Computed values

According to DFT-r2SCAN, Mg2Ni3Ge (R-3m) has an average Bader charge of Mg of 1.59 e, an average Bader charge of Ni of -0.85 e and an average Bader charge of Ge of -0.61 e. At the DFT-r2SCAN level, Co14NiIr (P4/mmm) shows an average Bader charge of Co of 0.08 e, an average Bader charge of Ni of -0.17 e and an average Bader charge of Ir of -0.89 e. At the DFT-r2SCAN level, Ca5Co2N6 (C2/c) shows an average Bader charge of Ca of 1.46 e, an average Bader charge of Co of 1.10 e and an average Bader charge of N of -1.58 e. At the DFT-r2SCAN level, Tl2SrSnO6 (R3) shows an average Bader charge of Tl of 1.56 e, an average Bader charge of Sr of 1.63 e, an average Bader charge of Sn of 2.53 e and an average Bader charge of O of -1.21 e. According to DFT-r2SCAN, Ag2Pd2RhO6 (C2/m) has an average Bader charge of Ag of 0.59 e, an average Bader charge of Pd of 1.35 e, an average Bader charge of Rh of 1.41 e and an average Bader charge of O of -0.88 e. According to r2SCAN+rVV10, BiGa2AlSe6 (C2/c) has an average Bader charge of Bi of 1.15 e, an average Bader charge of Ga of 1.07 e, an average Bader charge of Al of 2.20 e and an average Bader charge of Se of -0.92 e. According to DFT-r2SCAN, Ni8InSn2 (Immm) has an average Bader charge of Ni of -0.19 e, an average Bader charge of In of 0.48 e and an average Bader charge of Sn of 0.51 e. According to DFT-r2SCAN, MgInGa14 (Amm2) has an average Bader charge of Mg of 1.52 e, an average Bader charge of In of 0.17 e and an average Bader charge of Ga of -0.12 e. According to r2SCAN+rVV10, BiGa2Te4 (I4/m) has an average Bader charge of Bi of 0.64 e, an average Bader charge of Ga of 0.69 e and an average Bader charge of Te of -0.50 e. According to DFT-r2SCAN, TlHgAs3S6 (P2_1/c) has an average Bader charge of Tl of 0.68 e, an average Bader charge of Hg of 0.60 e, an average Bader charge of As of 0.85 e and an average Bader charge of S of -0.64 e. At the DFT-r2SCAN level, Li3PaPu2Se6 (C2/m) shows an average Bader charge of Li of 0.91 e, an average Bader charge of Pa of 2.05 e, an average Bader charge of Pu of 1.60 e and an average Bader charge of Se of -1.33 e. At the DFT-r2SCAN level, Cu2Mg11O13 (C2/m) shows an average Bader charge of Cu of 1.12 e, an average Bader charge of Mg of 1.74 e and an average Bader charge of O of -1.65 e.